Compound & Symmetry & Theory & Result \\
\hline
zinc blende silver bromide & - & GFN1-xTB (tight binding) & unit cell volume 253.0 Å³; number of formula units Z 4 \\
Al$_{4}$C$_{2}$Si & R$\bar{3}$m, rhombohedral & PBE & unit cell volume (hexagonal axes, Z = 3) 300.0 Å³ \\
NbTaS & P4/nmm, tetragonal & r2SCAN & unit cell volume 106.1 Å³; number of formula units Z 2 \\
Th4Zr3MoSb4 & C2/m & r2SCAN & unit cell volume (Z = 2) 633.1 Å³ \\